Computed values

When Cu2GeTeSe2 (space group Cc) is calculated with r2SCAN+rVV10, the M_tot per f.u. is 0.00 μ_B.
We ran r2SCAN meta-GGA on MgBe3O4 (space group Cc) and found that its magnetic moment is 0.00 μB/formula unit.
We ran r2SCAN+rVV10 on CsSnAsSe3 (space group R3m) and found that its magnetic moment is 0.00 μB per formula unit.
When PrSmThAl4 (space group Imm2) is calculated with r2SCAN meta-GGA (remark: 4f moments left out), the net moment per formula unit is 1.00 μB.
When Sn2GeO6 (space group P4222) is calculated with r2SCAN+rVV10, the net magnetic moment is 0.00 μB per formula unit.
We ran r2SCAN meta-GGA on GdYPb (space group P63/mmc) and found that its net magnetic moment is 8.98 μB per formula unit.
We ran r2SCAN meta-GGA on Y3ScH4 (space group Fm-3m) and found that its magnetic moment per formula unit is 0.00 μB.
When VP2S6 (space group R3) is calculated with r2SCAN+rVV10 (remark: another spin order may be lower), the magnetic moment is 1.00 μB/formula unit.